DFT results

r2SCAN predicts that Sr2SmMgN3 (C2/m) has an E_f of -1.0 eV/atom.
HSE06 predicts that ordered Mg0.5Zn0.5PbTe2 (I-4) has an E_f of -0.5 eV/atom.
r2SCAN+SOC gives W3Rh5 (Amm2) an E_f of -0.2 eV/atom.
PBEsol predicts that Ti3Ag2Ga (P4/mmm) has an E_f of -0.2 eV/atom.